Calculated properties

half-Heusler ZrIrAs / r2SCAN, harmonic, at constant volume / harmonic vibrational heat capacity at 298 K calculated with r2SCAN 70.5 J/(mol K)
Ta5Si3N (P63/mcm) / r2SCAN, harmonic, at constant volume / harmonic vibrational heat capacity at 298 K calculated with r2SCAN 193.5 J/(mol K)
ScTi2N3 (P-3m1) / r2SCAN, harmonic, at constant volume / harmonic vibrational heat capacity at 298 K calculated with r2SCAN 109.2 J/(mol K)
Sr2Ca2Dy2NiAl2O11 (C2/m) / r2SCAN, harmonic, at constant volume / harmonic vibrational heat capacity at 298 K calculated with r2SCAN 390 J/(mol K)
TiBeB (Imma) / r2SCAN, harmonic, at constant volume / harmonic vibrational heat capacity at 298 K calculated with r2SCAN 49.2 J/(mol K)
LiMgCuAl (F-43m) / r2SCAN, harmonic, at constant volume / harmonic vibrational heat capacity at 298 K calculated with r2SCAN 87.6 J/(mol K)
Li3As (P63/mmc), element: Li / r2SCAN, harmonic, at constant volume / harmonic vibrational heat capacity at 298 K calculated with r2SCAN 85.2 J/(mol K)
α-tungsten carbide (WC) / r2SCAN, harmonic, at constant volume / harmonic vibrational heat capacity at 298 K calculated with r2SCAN 34.8 J/(mol K); vs lab value: heat capacity = 35.1 J/(mol K) (α, 298.15 K)
tialite (aluminum titanate) (Al2TiO5) / r2SCAN, harmonic, at constant volume / harmonic vibrational heat capacity at 298 K calculated with r2SCAN 134.4 J/(mol K); vs lab value: heat capacity = 136.4 J/(mol K) (298 K)
Zr5Al3N (P63/mcm) / r2SCAN, harmonic, at constant volume / harmonic vibrational heat capacity at 298 K calculated with r2SCAN 200.7 J/(mol K)
BiAl(BO3)2 (R-3) / r2SCAN, harmonic, at constant volume / harmonic vibrational heat capacity at 298 K calculated with r2SCAN 155 J/(mol K)
NdCoSi (P4/nmm) / r2SCAN+rVV10, harmonic, at constant volume / harmonic vibrational heat capacity at 298 K calculated with r2SCAN 66.3 J/(mol K)